Computed values

crystal; space group; theory; wavenumber of the lowest-lying optical phonon at the Brillouin zone centre (negative if imaginary) [1/cm]
O6Pb2TaTi; P4/mmm; SevenNet-0 (machine-learned potential); -41.03